Simulation summary

CdCuOS (P4/nmm) by r²SCAN+SOC => conventional cell volume (8 atoms) 129.7 Å³, volume per atom 16.21 Å³
PTaO$_{4}$ (Cm) by SevenNet-l3i5 (machine-learned potential) => cell volume V (Z = 2) 165.7 Å³
GdPd2Ge2 (Fmmm) by DFT-PBEsol => volume of the unit cell (Z = 4) 360.0 Å³
NaCaScBr$_{6}$ (Fdd2) by r²SCAN+rVV10 => unit cell volume 2214 Å³, number of formula units Z 8
ordered Al$_{0.5}$Ga$_{0.5}$N (Cmmm) by DFT-PBEsol => cell volume V 182.3 Å³, number of atoms in the cell 16
GeC$_{2}$O$_{6}$ (C222) by DFT-PBEsol => unit cell volume 188.8 Å³, number of atoms in the cell 18
CuSbSe (Pnma) by PET-OMAD-S (machine-learned potential) => unit cell volume (12 atoms) 289.1 Å³, volume per atom 24.09 Å³
CoNi (P-6m2) by MEAM (force field) => cell volume 22.03 Å³, number of formula units Z 1
AgIr$_{2}$Cu$_{21}$ (P2/m) by DFT-PBEsol => conventional cell volume (Z = 1) 284.3 Å³
Sc3Zn3In2 (Cmcm) by DFT-r2SCAN => unit cell volume 640.3 Å³, number of formula units Z 4
SrSiN$_{2}$ (I-42d) by DFT-HSE06 => unit cell volume 209.3 Å³, number of formula units Z 4
GaAl$_{2}$ (I4/mmm) by DFT-PBEsol => cell volume V 99.87 Å³, number of atoms in the cell 6